Computed values

At the GGA-PBEsol level, MgGe2 [R-3m] shows an average DOS within approximately ±0.2 eV of the Fermi level of 0.266 states/eV per atom, an average band velocity magnitude at EF of 7.894 10⁵ m/s, a Voigt–Reuss–Hill shear modulus of 28.60 GPa, an aggregate Young's modulus Y (VRH) of 73.34 GPa, a C11 of 103.4 GPa and a C12 of 32.33 GPa. According to SOGGA, MnPtSi2 [#4] has an average DOS within approximately ±0.2 eV of the Fermi level of 0.307 states/eV per atom, a spin polarisation of the electronic states near the Fermi level of -36.97 % and a maximum local spin moment of 1.127 μ_B. At the BEEF-vdW level, Ge3Te4 [#166] (remark: doubtful) shows an average DOS within approximately ±0.2 eV of the Fermi level of 0.636 states/eV per atom. At the r²SCAN-L level, TaPt2 [#71] (pressurized to 12 GPa) shows an average DOS within approximately ±0.2 eV of the Fermi level of 0.514 states/eV per atom and an average band velocity magnitude at EF of 6.172 10⁵ m/s. At the GGA-PBEsol level, Nb5Pd4Au [#123] shows an average DOS within approximately ±0.2 eV of the Fermi level of 0.786 states/eV per atom. At the r²SCAN level, La2PdNiCu [#11] shows an average DOS within approximately ±0.2 eV of the Fermi level of 0.673 states/eV per atom. According to GGA-PBEsol, LiBa2NTe [#123] has an average DOS within approximately ±0.2 eV of the Fermi level of 0.243 states/eV per atom, a Voigt–Reuss–Hill shear modulus of 28.16 GPa, an aggregate Young's modulus Y (VRH) of 69.60 GPa, a C11 of 87.91 GPa, a C12 of 28.11 GPa and a C13 of 25.51 GPa. According to DFT-LDA, Fe2Se3 (iron(III) selenide) [#148] has an average DOS within approximately ±0.2 eV of the Fermi level of 1.149 states/eV per atom, a spin polarisation of the electronic states near the Fermi level of -18.02 % and a maximum local spin moment of 0.764 μ_B. According to r²SCAN, a (110)-oriented surface of SrNiIn4 [#63] (8.6 Å thick film) has an average DOS within approximately ±0.2 eV of the Fermi level of 0.612 states/eV per atom. At the LAK level, CaPt3Cu2 [#191] (remark: doubtful) shows an average DOS within approximately ±0.2 eV of the Fermi level of 0.439 states/eV per atom. According to PBEsol+D3(BJ), a (11-20)-oriented surface of CuZnTe2 [#156] (8.3 Å thick film) has an average DOS within approximately ±0.2 eV of the Fermi level of 0.508 states/eV per atom. At the GGA-PBEsol level, Ti2MoGe6 [#21] (in the unit cell of V2MoGe6) shows an average DOS within approximately ±0.2 eV of the Fermi level of 0.310 states/eV per atom, a Voigt–Reuss–Hill shear modulus of 129.7 GPa, an aggregate Young's modulus Y (VRH) of 314.2 GPa, a Poisson's ratio (Voigt–Reuss–Hill average) of 0.212, a longitudinal wave velocity of the polycrystalline aggregate of 6.650 km s⁻¹ and an aggregate shear-wave velocity VS of 4.022 km s⁻¹. At the rev-vdW-DF2 level, In2BiSe [#166] shows an average DOS within approximately ±0.2 eV of the Fermi level of 0.488 states/eV per atom and an average band velocity magnitude at EF of 8.107 10⁵ m/s. According to DFT-LDA, SiGe4C [#156] has an average DOS within approximately ±0.2 eV of the Fermi level of 0.090 states/eV per atom. According to GFN1-xTB (tight binding), Ge3Si2C [#156] (+4.5% shear deformation between [11-20] and [0001]) has an average DOS within approximately ±0.2 eV of the Fermi level of 0.063 states/eV per atom, a strain-induced change in total energy of 3.230 meV per atom and a tangential stress of 1.253 GPa. According to SCAN+rVV10, ordered Si0.5Ge0.25Sn0.25 [#156] (-3% (10-10) biaxial strain) has an average DOS within approximately ±0.2 eV of the Fermi level of 0.116 states/eV per atom.